At the DFT (LDA) level, the (110) surface of rock-salt GaTe (space group Fm-3m) (8.2 Å film) (remark: doubtful: it includes the strain energy of another functional's geometry) shows a surface energy per unit area of 0.52 J/m2.
According to DFT-HSE06, the (010) surface of Mg6S5Se (space group C2/m) (11.1 Å film) has a surface energy per unit area of 0.99 J/m2.
According to DFT-r2SCAN, the (100) surface of Rb2CuAsSe4 (space group I-4) has a surface energy per unit area of 0.22 J/m2.
At the DFT-r2SCAN level, a (102) slab of AgCuHgSnSe₄ (space group No. 82) shows a surface energy per unit area of 0.36 J/m2.